{"formula": "MgTiTeO6", "sg": "P-31c", "xc": "r²SCAN", "average on-site harmonic force constant for magnesium [N/m]": 95, "average on-site harmonic force constant for titanium [N/m]": 354, "average on-site harmonic force constant for tellurium [N/m]": 754, "average on-site harmonic force constant for oxygen [N/m]": 241}